Simulation summary

1. ScAlSi [Cmcm]: r²SCAN density 3.18 g/cm³, energy above competing phases 147 meV/atom, cohesive energy 4.57 eV/atom, states at Fermi level 0.35 per eV per atom
2. trigonal calcium beryllium phosphide CaBe2P2 [No. 164]: WC mean electron mass 0.42 electron masses